| Crystal | Space group | Functional | Result |
|---|---|---|---|
| Ba3SrCa2Tc2O12 | P-4 | PBEsol+DMFT | electronic specific heat coefficient Cel/T 53.92 mJ/(mol K²) |
| Ba₂Ta₂TeO₁₀ | Pbca | r2SCAN meta-GGA | constant-volume heat capacity (Cv, 50 K) 64 J/(mol K); constant-volume heat capacity (Cv, 100 K) 135 J/(mol K); constant-volume heat capacity (Cv, 200 K) 231 J/(mol K); constant-volume heat capacity (Cv, 298 K) 285 J/(mol K); constant-volume heat capacity (Cv, 600 K) 345 J/(mol K); constant-volume heat capacity (Cv, 1000 K) 363 J/(mol K) |
| Y2In3PaTe6 | C2/m | r²SCAN+rVV10 | energy above the convex hull 79 meV atom⁻¹; cohesive energy 4.17 eV/atom; N(EF) 0.26 per eV per atom; Sommerfeld constant without mass enhancement 7.3 mJ/(mol K²); D_calc 6.27 g cm⁻³; spin-orbit-corrected formation energy per atom -0.945 eV/atom |
| Sc₃HfIr₄ | P4/mmm | r²SCAN, harmonic, at constant volume | harmonic heat capacity CV at 298 K (r2SCAN) 188.0 J/(mol K) |